DFT results

| compound | symmetry | theory | volume of the unit cell [Å³] | number of formula units Z |
|---|---|---|---|---|
| Bi3SbS2Se4 | #6 | PET-OMat-S+D3(BJ) (machine-learned potential) | 270.1 | 1 |